Computed values

r2SCAN run on TiSb2 (space group I4/mmm) finished: unit cell volume = 128.1 Å³, number of formula units Z = 2
PBEsol run on Pb4SSeTe2 (space group C2/m) finished: cell volume V = 481.0 Å³, number of formula units Z = 2
HSE06 run on AgTaO3 (space group P4/mbm) finished: conventional cell volume (10 atoms) = 122.0 Å³
PBEsol run on AgCuHgGeSe4 (space group Ama2) finished: volume of the unit cell (32 atoms) = 784.4 Å³
PBE run on Rb3OI (space group P63/mmc) finished: volume of the conventional unit cell = 391.8 Å³, number of formula units Z = 2
r2SCAN run on BaHgGe2O6 (space group Pbcn) finished: conventional cell volume (Z = 4) = 641.6 Å³
rVV10 run on NbIr3 (space group P63/mmc) finished: conventional cell volume (8 atoms) = 125.2 Å³, volume per atom = 15.66 Å³
r2SCAN run on Sr2RuSbO6 (space group P21/c) finished: unit-cell volume = 254.2 Å³, number of formula units Z = 2
PBEsol run on Al3GaPAs2Sb (space group Cm) finished: cell volume = 377.3 Å³, number of formula units Z = 2
SevenNet-l3i5 (machine-learned potential) run on La5AuS8 (space group I-4) finished: unit cell volume = 663.6 Å³, number of formula units Z = 2
r2SCAN run on IrCu2Al4 (space group Cmmm) finished: conventional cell volume = 200.6 Å³, number of atoms in the cell = 14, volume per atom = 14.33 Å³
rev-vdW-DF2 run on KSbO2 (space group C2/c) finished: unit cell volume = 297.4 Å³, number of atoms in the cell = 16
r2SCAN run on BaIr2P2 (space group I4/mmm) finished: unit cell volume = 199.9 Å³, number of atoms in the cell = 10, volume per atom = 19.99 Å³
PBE run on Al3As2Sb (space group Imm2) finished: unit cell volume = 307.4 Å³, number of atoms in the cell = 12
PET-OMat-S (machine-learned potential) run on CsKCa2Sb2 (space group P4mm) finished: volume of the conventional unit cell = 252.0 Å³, number of formula units Z = 1
EAM (force field) run on MoNi2 (space group P6/mmm) finished: unit cell volume (3 atoms) = 39.42 Å³
MACE-MPA-0 (machine-learned potential) run on Ta4CuGa (space group I422) finished: cell volume (12 atoms) = 198.1 Å³
PBEsol run on LuFeNSe (space group P4/mmm) (remark: not the ground state) finished: volume of the unit cell = 61.19 Å³, number of formula units Z = 1, volume per atom = 15.30 Å³
WC run on AlSb (space group Immm) finished: unit-cell volume = 90.29 Å³, number of atoms in the cell = 4
MACE-MPA-0 (machine-learned potential) run on B1 LaS finished: conventional cell volume (8 atoms) = 203.0 Å³
r²SCAN0 run on Rb2TeI6 (space group Fm-3m) finished: volume of the conventional unit cell (Z = 4) = 1606 Å³
PET-OMat-S (machine-learned potential) run on CaLa2Ni4Ga2 (space group C2/m) finished: unit cell volume = 351.4 Å³, number of atoms in the cell = 18
MS1 run on Sc4AsSe4 (space group C2/m) finished: volume of the conventional unit cell (Z = 2) = 411.8 Å³
PBE+SOC run on diamond-cubic Ge (space group Fd-3m) finished: unit cell volume (8 atoms) = 197.2 Å³, volume per atom = 24.65 Å³
r²SCAN+U run on VO (space group P63/mmc) finished: unit-cell volume = 39.92 Å³, number of atoms in the cell = 4, volume per atom = 9.980 Å³
HSE06 run on KNaLiVSe4 (space group I-4) finished: unit cell volume (16 atoms) = 443.8 Å³
PET-OMat-S (machine-learned potential) run on T′-La2CuO4 (space group I4/mmm) finished: unit cell volume = 203.9 Å³, number of atoms in the cell = 14, volume per atom = 14.57 Å³
r²SCAN+rVV10 run on HgGaSbTe (space group Pmm2) finished: volume of the unit cell = 126.6 Å³, number of formula units Z = 1
PBEsol run on InAlO3 (space group C2/m) finished: unit cell volume = 218.1 Å³, number of atoms in the cell = 20
r²SCAN+rVV10 run on KBaBi (space group P-62m) finished: unit cell volume = 398.6 Å³, number of atoms in the cell = 9, volume per atom = 44.29 Å³
HSEsol run on CdZnSiSe4 (space group I-4) finished: cell volume V (Z = 2) = 336.8 Å³
r2SCAN run on Zr2MnCu (space group P4/mmm) finished: volume of the unit cell = 72.52 Å³, number of atoms in the cell = 4